Computed values

* ScTaBi2Cl2 (space group P2/m): PBE+D3(BJ) unit-cell volume (6 atoms) 144.6 Å³
* Sc2TeS (space group R-3m): r2SCAN volume of the conventional unit cell (hexagonal axes) 255.4 Å³, number of formula units Z 3
* cubic AuScGe (space group F-43m, cubic): PBE cell volume V 248.0 Å³, number of formula units Z 4
* BaHfIr6Si4 (space group P6/mmm): MACE-MPA-0 (machine-learned potential) volume of the conventional unit cell (12 atoms) 199.9 Å³